Simulation summary

Calculations on Ba4AsBr4Cl in Immm with optB86b-vdW (remark: doubtful: it includes the strain energy of another functional's geometry) yield a formation enthalpy of -2.24 eV/atom.